Formula, Space group, Functional, Result
YCrTeO6, P-31c, r2SCAN meta-GGA, cell volume V (Z = 2) 220.7 Å³; volume per atom 12.26 Å³
trigonal Hf1 N6 Ti2 W3, P3m1, GGA-PBEsol, unit cell volume (Z = 1) 120.6 Å³